BaSr$_{3}$Sc$_{2}$Ga$_{2}$O$_{10}$ (P$\bar{6}$2c) | DFT-r2SCAN | unit cell volume: 561.2 Å³ | number of formula units Z: 2
thortveitite-type Sc$_{2}$Ge$_{2}$O$_{7}$ (C2/m) | DFT-r2SCAN | unit cell volume (Z = 2): 275.0 Å³